Computed values

Within r²SCAN, amorphous 42.8TiO₂·41.6HfO₂·15.6Al₂O₃ (remark: a learned potential made the glass) is found to have a static relative permittivity εr of 18.428.

AgInSnTe₄ (space group I4̄, No. 82) was studied in r2SCAN+rVV10 (remark: without LO-TO splitting), where its highest optical phonon frequency at Γ equals 191 cm^-1.